At the r²SCAN shifted to the HSE06 gap level, SrMgCr2O8 [P-3m1] shows a refractive index at long wavelengths of 1.98, an electronic permittivity of 3.93, a refractive index at 589 nm of 2.06, a birefringence at long wavelengths of 0.017, a birefringence at 589 nm of 0.029 and a Abbe number of 17.
At the r²SCAN with HSE06 band edges level, N on As's site in cubic BAs [F-43m] shows a unpaired electrons (charge 0) of 0.00 and a unpaired electrons (charge -1) of 1.
According to r²SCAN+rVV10, orthorhombic FrMnCmSe3 [Cmcm] has a hole mass (along a) of 2.4 m_e, a hole mass (along c) of 4.5 m_e and a hole mass (along b) of 4.5 m_e.
According to r²SCAN, MgSi(BO3)2 [R-3] has a rms displacement at 298 K (Mg, c) of 0.069 Å, a rms displacement at 298 K (Mg, perpendicular to c) of 0.070 Å, a rms displacement at 298 K (Si, c) of 0.057 Å, a rms displacement at 298 K (Si, perpendicular to c) of 0.050 Å, a rms displacement at 298 K (B, c) of 0.068 Å and a rms displacement at 298 K (B, perpendicular to c) of 0.055 Å.
According to r²SCAN, hexagonal IrSrGe [P63/mmc] has a states at the Fermi level per eV per atom of its element (Sr 4d) of 0.35, a states at the Fermi level per eV per atom of its element (Ir 5d) of 0.60, a states at the Fermi level per eV per atom of its element (Ge 4s) of 0.043 and a states at the Fermi level per eV per atom of its element (Ge 4p) of 0.56.
At the r²SCAN+rVV10 level, trigonal Eu2TeI2 [P-3m1] shows a sizes of spin moments (with spin-orbit coupling, Eu) of 6.88 μB and a net spin moment (with spin-orbit coupling) of 13.96 μB per formula unit.
At the r²SCAN level, orthorhombic RhSrO3 [Cmcm] shows a states at the Fermi level of 0.27 per eV per atom.
According to r²SCAN+U shifted to the HSE06 gap, orthorhombic Cr2ErSmO8 [F222] has a refractive index at long wavelengths of 2.15, an electronic permittivity of 4.64, a refractive index at 589 nm of 2.51, a birefringence at long wavelengths of 0.181, a birefringence at 589 nm of 0.177 and an onset of direct absorption at 1 per μm of 2.30 eV.
According to r²SCAN, hexagonal SnY2N [P63/mmc] has a states at the Fermi level of 0.29 per eV per atom.
According to PET-OMat-S (machine-learned potential), Ag6Au2Te3Se [R3] has a volume of 25 Å³ per atom.
According to r²SCAN, orthorhombic AuKO2 [Pmmm] has a bulk modulus of 57 GPa.
At the r²SCAN level, CsCl-type CdO shows a theoretical band gap of 0.0 eV. In the lab, CdO (phase not stated) shows an optical gap of 2.1 eV (table mostly from optical gaps).
According to r²SCAN, rhombohedral ZnCu3Si [R-3m] has a field gradient Vzz (Cu) of -1.94 ×10²¹ V/m², a field gradient's asymmetry (Cu) of 0.43, a quadrupole coupling size (Cu) of 10.3 MHz, a highest NQR line (Cu) of 5.32 MHz, a field gradient Vzz (Zn) of 6.11 ×10²¹ V/m² and a field gradient's asymmetry (Zn) of 0.00.
At the r²SCAN+rVV10 level, the (10-1) facet of monoclinic V3O8H [P21/m] shows a surface energy of 0.2 J/m².
According to HSE, trigonal Mo3WSe4S4 [P3m1] has a theoretical least direct gap of 1.07 eV, a theoretical band gap with spin-orbit coupling of 0.90 eV and a theoretical least direct gap with spin-orbit coupling of 0.97 eV.
At the r²SCAN level, hexagonal Cu5Sc [P6/mmm] shows a plasma frequency of 5.63 eV, a rms Fermi velocity of 5.72 ×10⁵ m/s, a resistivity times mean free path of 9.70 ×10⁻¹⁶ Ω m², a lowest plasma frequency of 4.55 eV, a highest plasma frequency of 7.33 eV and a resistivity times mean free path along best axis of 6.27 ×10⁻¹⁶ Ω m².